According to r2SCAN, ScFeSi2 (Cmce) has a unit cell volume (Z = 24) of 1351 Å³.